First-principles data

Calculations on CaZn5 (Pnma) with r²SCAN yield an energy above hull of 16 meV/atom, a cohesive energy of 1.82 eV/atom, a states at Fermi level of 0.36 per eV per atom, an unenhanced Sommerfeld coefficient of 5.16 mJ/(mol K²) and a density of 5.72 g/cm³.
Calculations on Ru4PdAl5 (P4/mmm) with r²SCAN yield an energy above hull of 24 meV/atom, a cohesive energy of 5.51 eV/atom, a states at Fermi level of 0.61 per eV per atom, an unenhanced Sommerfeld coefficient of 14.5 mJ/(mol K²) and a density of 7.98 g/cm³.
Calculations on Ti5Rh4Pd (Pmmm) with r²SCAN yield an energy above hull of 22 meV/atom, a cohesive energy of 5.67 eV/atom, a states at Fermi level of 0.95 per eV per atom, an unenhanced Sommerfeld coefficient of 22.3 mJ/(mol K²) and a density of 8.43 g/cm³.
Calculations on Ca2ZnSi3 (Imm2) with r²SCAN yield an energy above hull of 39 meV/atom, a cohesive energy of 3.73 eV/atom, a states at Fermi level of 0.34 per eV per atom, an unenhanced Sommerfeld coefficient of 4.80 mJ/(mol K²) and a density of 3.11 g/cm³.
With r²SCAN, we obtain for Hf2FeCo (Fm-3m) an energy above hull of 24 meV/atom, a cohesive energy of 5.81 eV/atom, a states at Fermi level of 0.43 per eV per atom, an unenhanced Sommerfeld coefficient of 4.04 mJ/(mol K²), a density of 12.49 g/cm³ and a formation energy with spin-orbit coupling of -0.290 eV/atom.
Calculations on Ca3Au3Ga2 (Cmcm) with r²SCAN yield an energy above hull of 39 meV/atom, a cohesive energy of 3.53 eV/atom, a states at Fermi level of 0.50 per eV per atom, an unenhanced Sommerfeld coefficient of 9.36 mJ/(mol K²), a density of 7.80 g/cm³ and a formation energy with spin-orbit coupling of -0.775 eV/atom.
Calculations on ErHCl (R-3m) with r²SCAN+rVV10 yield an energy above hull of 0.0 meV/atom, a states at Fermi level of 0.15 per eV per atom, an unenhanced Sommerfeld coefficient of 1.05 mJ/(mol K²) and a density of 6.43 g/cm³.
Calculations on CuAuO2 (R-3m) with r²SCAN yield an energy above hull of 0.0 meV/atom, a cohesive energy of 3.74 eV/atom, a states at Fermi level of 0.18 per eV per atom, an unenhanced Sommerfeld coefficient of 1.72 mJ/(mol K²), a density of 10.37 g/cm³ and a formation energy with spin-orbit coupling of -0.493 eV/atom.
Calculations on Ba2Si3 (Cmcm) with r²SCAN yield an energy above hull of 24 meV/atom, a cohesive energy of 4.09 eV/atom, a states at Fermi level of 0.39 per eV per atom, an unenhanced Sommerfeld coefficient of 4.60 mJ/(mol K²) and a density of 4.33 g/cm³.
Calculations on Pd4Au2Sn (P1) with r²SCAN yield an energy above hull of 47 meV/atom, a cohesive energy of 4.07 eV/atom, a states at Fermi level of 0.32 per eV per atom, an unenhanced Sommerfeld coefficient of 5.18 mJ/(mol K²), a density of 13.58 g/cm³ and a formation energy with spin-orbit coupling of -0.284 eV/atom.
Calculations on PuOsB4 (Pbam) with r²SCAN yield an energy above hull of 5 meV/atom, a cohesive energy of 6.58 eV/atom, a states at Fermi level of 0.30 per eV per atom, an unenhanced Sommerfeld coefficient of 4.32 mJ/(mol K²), a density of 12.81 g/cm³ and a formation energy with spin-orbit coupling of -0.574 eV/atom.
Calculations on CaCu9Al4 (I4/mcm) with r²SCAN yield an energy above hull of 1 meV/atom, a cohesive energy of 3.93 eV/atom, a states at Fermi level of 0.41 per eV per atom, an unenhanced Sommerfeld coefficient of 13.6 mJ/(mol K²) and a density of 6.05 g/cm³.
With r²SCAN, we obtain for V (P63/mmc) an energy above hull of 96 meV/atom, a cohesive energy of 4.58 eV/atom, a states at Fermi level of 0.60 per eV per atom, an unenhanced Sommerfeld coefficient of 1.41 mJ/(mol K²) and a density of 6.23 g/cm³. Experiment gives V (Im-3m) a cohesive energy of 123 kcal/mol (298 K) and a Sommerfeld coefficient of 9.26 mJ/(mol K²) (low-temperature calorimetry). Experiment gives V (bcc, Im-3m) a density of 5.96 g/cm³ (298 K).
Calculations on NiIr2Se5 (Cmcm) with r²SCAN+rVV10 yield an energy above hull of 120 meV/atom, a cohesive energy of 4.48 eV/atom, a states at Fermi level of 0.48 per eV per atom, an unenhanced Sommerfeld coefficient of 8.96 mJ/(mol K²), a density of 8.32 g/cm³ and a formation energy with spin-orbit coupling of -0.279 eV/atom.
With r²SCAN+rVV10, we obtain for Y8InSe4 (I4/m) an energy above hull of 97 meV/atom, a cohesive energy of 5.00 eV/atom, a states at Fermi level of 0.50 per eV per atom, an unenhanced Sommerfeld coefficient of 15.3 mJ/(mol K²) and a density of 5.36 g/cm³.
With r²SCAN, we obtain for ScCo4Al (F-43m) an energy above hull of 53 meV/atom, a cohesive energy of 4.68 eV/atom, a states at Fermi level of 1.08 per eV per atom, an unenhanced Sommerfeld coefficient of 15.30 mJ/(mol K²) and a density of 6.59 g/cm³.